With PET-MAD-S 1.6 (machine-learned potential), we obtain for Zn3HgS3Te [#25] (remark: without LO-TO splitting) a top optical phonon of 298 cm⁻¹. With HSE, we obtain for YAg2Zn2 intermetallic [#139] (+2.4% biaxial strain parallel to (110)) (remark: without LO-TO splitting) a top optical phonon of 206 cm⁻¹. Calculations on Cd2GeS4 [#82] with GGA-PBEsol (remark: without LO-TO splitting) yield a top optical phonon of 378 cm⁻¹. Calculations on Al3NPAs [#156] (under 4 GPa pressure) with GGA-PBEsol (remark: without LO-TO splitting) yield a top optical phonon of 689 cm⁻¹.